First-principles data

When LaNiRuB2 [#119] is calculated with DFT-r2SCAN, the ρλ product along the least favorable axis is 20.2 ×10⁻¹⁶ Ω m².

When RaMnH9 [#194] is calculated with DFT-r2SCAN, the energy above hull (E_hull) is 0.0 meV per atom, the atomization energy per atom is 2.52 eV per atom, the density ρ is 4.38 g/cc and the formation energy with SOC is -0.178 eV per atom.

When glassy silicon aluminum oxynitride (Al/(Si+Al) = 0.34, N/(N+O) = 0.6) is calculated with r2SCAN+rVV10 (remark: a learned potential made the glass), the electronic dielectric constant is 3.48 and the static dielectric constant is 8.44.

When Ni2Ge(BO3)2 [#148] is calculated with r2SCAN+U+rVV10, the B 2p orbital occupancy per atom is 1.0, the centre of gravity of the occupied B 2p states with respect to the top of the valence band is -5.99 eV, the O 2p orbital occupancy per atom is 5.0 and the centre of gravity of the occupied O 2p states with respect to the top of the valence band is -4.42 eV.

When Mg3Ir4Sn [#47] is calculated with DFT-r2SCAN, the average Bader charge of Mg is 1.63 e, the average Bader charge of Ir is -1.46 e and the average Bader charge of Sn is 0.97 e.

When Al8As3PSb4 [#166] is calculated with SCAN+rVV10, the electronic density of states near the Fermi level (within about 0.4 eV) is 0.336 states/eV per atom.

We ran r2SCAN+rVV10 on TlBaAsS4 [#11] and found that its distance between the nearest arsenic and sulfur atoms is 2.14 angstrom, its distance between the nearest barium and sulfur atoms is 3.13 angstrom and its distance between the nearest thallium and sulfur atoms is 3.22 angstrom.

When CoNi3S4 [#215] is calculated with DFT-PBEsol, the frequency of the lowest Γ-point optical mode (negative values denote imaginary frequencies) is 116.7 cm^-1.

When YSc(BO3)2 [#148] is calculated with DFT-r2SCAN, the square root of the per-axis mean-square displacement (MSD) of Y at 0 K is 0.038 angstrom, the square root of the per-axis mean-square displacement (MSD) of Sc at 0 K is 0.041 angstrom, the square root of the per-axis mean-square displacement (MSD) of B at 0 K is 0.052 angstrom and the square root of the per-axis mean-square displacement (MSD) of O at 0 K is 0.057 angstrom.

We ran DFT-r2SCAN on PdAg [#12] and found that its principal EFG component V_zz at the Pd site is 0.69 ×10²¹ V/m², its EFG asymmetry (Pd) is 0.75, its Pd quadrupolar coupling magnitude is 11.0 MHz, its highest zero-field quadrupole resonance frequency of the Pd nuclei is 3.04 MHz, its principal EFG component V_zz at the Ag site is -1.66 ×10²¹ V/m² and its EFG asymmetry (Ag) is 0.01.

We ran r2SCAN+rVV10 on monoclinic Y2MoO6(100) deposited on cubic Cu3NbS4(100), coincidence cell 2 and found that its shortest distance across the interface is 1.86 angstrom.

When SrPt4Ga6 [#187] is calculated with DFT-r2SCAN, the Fermi-level DOS projected onto Sr 4d orbitals (per eV per Sr atom) is 0.30, the Fermi-level DOS projected onto Pt 5d orbitals (per eV per Pt atom) is 0.27, the Fermi-level DOS projected onto Ga 4s orbitals (per eV per Ga atom) is 0.095 and the Fermi-level DOS projected onto Ga 4p orbitals (per eV per Ga atom) is 0.31.

We ran DFT-r2SCAN on YPS [#62] and found that its m_e* is 0.32 mₑ.

When BaBi5 [#65] is calculated with r2SCAN+rVV10, the unscreened intraband plasma energy is 4.91 eV, the minimum principal-axis bare plasma energy ħω_p,min is 4.14 eV, the energy of the lowest-lying plasmon is 12.14 eV, the plasmonic quality factor −ε_1/ε_2 at 633 nm is 0.42, the solar absorptance of an opaque sample is 29 % and the T_vis of a 10 nm film is 17 %.

When CaAlSiH [P3m1] is calculated with DFT-HSE06, the electronic dielectric constant is 11.5, the index of refraction is 3.39, the Δn is 0.290, the R (below E_g) is 0.297 and the electronic polarizability is 13.0 Å³ per formula unit.

We ran MACE-MPA-0 (machine-learned potential) on ordered GaP0.4As0.6 [#119] (lattice parameters set to In5P2As3 values) and found that its frequency of the lowest Γ-point optical mode (negative values denote imaginary frequencies) is 56.50 cm^-1.

When zinc-blende AlSb(110) deposited on cubic GaSb(110) is calculated with r2SCAN+rVV10, the work per unit area to separate the interface into two free surfaces is 1.45 J m-2, the shortest distance across the interface is 2.65 angstrom and the interfacial dipole shift is -0.0404 eV.

We ran DFT (LDA) on the CaPtAs(110) surface [#26] (thickness t = 7.8 Å) and found that its E_vac − E_CBM is 3.63 eV.

When the point defect Te_{S} in LaAuS2 [#58] (site fraction 1/16) is calculated with DFT-PBEsol, the substitution energy E_sub is 1.18 eV.

We ran r2SCAN+U on Sr2La2CoFeO8 [#6] and found that its Fe 3d orbital occupancy per atom is 5.7, its centre of gravity of the occupied Fe 3d states with respect to the top of the valence band is -6.29 eV, its O 2p orbital occupancy per atom is 5.1 and its centre of gravity of the occupied O 2p states with respect to the top of the valence band is -2.83 eV.

When MnMoO4 [#109] is calculated with r2SCAN+U, the density ρ is 5.50 g/cc, the signed distance to the hull of all other phases (positive above) is 85 meV per atom and the total DOS at the Fermi energy is 0.03 per eV per atom. When MnMoO4 (C2/m) is measured, the density is 4.05 g/cm³.

We ran r2SCAN shifted to the HSE06 gap on Rb2H(BH4) [#44] and found that its n (E ∥ a, λ = 589 nm) is 1.63, its refractive index at 589 nm for light polarized along b is 1.64 and its real part of the refractive index for E ∥ c at 589 nm is 1.64.

We ran DFT-PBEsol on Ba2SnGe [Amm2] (+2.25% biaxial strain in the (001) plane) and found that its frequency of the lowest Γ-point optical mode (negative values denote imaginary frequencies) is 61.48 cm^-1.

When BeGaAsTe [#160] is calculated with r2SCAN+rVV10, the static dielectric constant is 10.9.